First-principles data

Formula	Symmetry	Functional	Result
Sr4Sb2S	I4/mmm	HSE06 hybrid DFT	cell volume V 516.3 Å³; number of atoms in the cell 14; volume per atom 36.88 Å³
Ge2Sc5Te2	Cmce	r2SCAN meta-GGA	unit cell volume (Z = 4) 790.6 Å³
BaBiK	P63/mmc	PET-MAD-S 1.6 (machine-learned potential)	unit cell volume 244.8 Å³; number of atoms in the cell 6
LaPtAgSn2	P4/nmm	DFT (PBEsol)	cell volume (10 atoms) 229.2 Å³
C14H8BrFe2NO6S2	P-1	r²SCAN+rVV10	cell volume V (Z = 2) 852.0 Å³
In5AlP2As4	R3	DFT-LDA	volume of the conventional unit cell (hexagonal axes, Z = 3) 924.3 Å³; volume per atom 25.68 Å³
AgBaP	P63/mmc	HSEsol	volume of the conventional unit cell (Z = 2) 151.4 Å³; volume per atom 25.23 Å³
Eu2Ge2OS6Zn	P-421m	r2SCAN meta-GGA	unit cell volume (24 atoms) 539.0 Å³; volume per atom 22.46 Å³
ordered Mg0.5Hg0.25Zn0.25S	I-42m	r²SCAN+rVV10	cell volume 357.3 Å³; number of atoms in the cell 16
Ba3Y	Cmmm	HSE06 hybrid DFT	unit-cell volume (Z = 2) 432.7 Å³
O4RhTa	Pbcn	HSEsol	conventional cell volume (Z = 4) 259.2 Å³; volume per atom 10.80 Å³
Mg4HfTiO8	P2221	DFT (PBEsol)	cell volume V 312.4 Å³; number of atoms in the cell 28
Ba3S3SbScTe	P-3	r²SCAN+rVV10	cell volume V 548.6 Å³; number of atoms in the cell 18
C2N3Ti5	P-6m2	optB86b-vdW	cell volume (10 atoms) 101.0 Å³; volume per atom 10.10 Å³
Au3CaSc2	P4/mmm	r2SCAN meta-GGA	volume of the conventional unit cell 124.0 Å³; number of formula units Z 1
FrAgSnCl2F4	C2	HISS	cell volume V 470.5 Å³; number of atoms in the cell 18